Calculated properties

Formula	Space group	Method	Result
V2Rh	Fd-3m	PBEsol	bulk modulus 226 GPa
Mg3ZnSn2O8	R-3m	SevenNet-l3i5 (machine-learned potential)	lowest optical phonon at the zone centre (negative if imaginary) 132.9 cm⁻¹